Task: estimate the TM result for AgPS (Pnma, no. 62).
Answer: volume of the unit cell (Z = 4) 241.4 Å³

Q: What does r2SCAN+rVV10 give for ordered PbSnSe₀.₅Te₁.₅ (R3̄m, no. 166)?
A: The volume of the unit cell (hexagonal axes) is 757.9 Å³ and the number of atoms in the cell is 24.

Task: estimate the MACE-MPA-0 (machine-learned potential) result for β-Sn (I41/amd).
Answer: volume of the unit cell 113.7 Å³ and number of atoms in the cell 4

Q: What does OFR2 give for InGaAs2 (Pmm2)?
A: The volume of the unit cell is 82.76 Å³ and the number of formula units Z is 1.

Q: What does HSE06 give for intermetallic TaPt₄ (I4/m, no. 87)?
A: The volume of the unit cell is 154.7 Å³, the number of atoms in the cell is 10 and the volume per atom is 15.47 Å³.

Q: What does SevenNet-0 (machine-learned potential) give for SnSi₂C₃ (P3m1, no. 156)?
A: The volume of the unit cell (Z = 1) is 74.90 Å³.

Q: What does HSE06 give for the platinum nickel palladium silicide Pt₂NiPdSi₂ (P4̄m2, no. 115)?
A: The volume of the unit cell is 80.75 Å³ and the number of formula units Z is 1.

Task: estimate the MACE-MPA-0 (machine-learned potential) result for SrAs₂Se₃S (P1, no. 1).
Answer: volume of the unit cell 208.3 Å³ and number of formula units Z 1

Task: estimate the MACE-MPA-0 (machine-learned potential) result for tetragonal WO3 (P4/ncc).
Answer: volume of the unit cell 229.8 Å³, number of formula units Z 4 and volume per atom 14.36 Å³

Q: What does SevenNet-0 (machine-learned potential) give for Si3CGe2 (P3m1)?
A: The volume of the unit cell (Z = 1) is 103.2 Å³ and the volume per atom is 17.20 Å³.

Task: estimate the r²SCAN result for the lithium magnesium fluoride Li₂MgF₄ (Cmmm, no. 65).
Answer: volume of the unit cell 139.0 Å³ and number of atoms in the cell 14

Q: What does PBE give for the thallium titanium selenide TlTi₅Se₈ (C2/m, no. 12)?
A: The volume of the unit cell is 604.3 Å³, the number of atoms in the cell is 28 and the volume per atom is 21.58 Å³.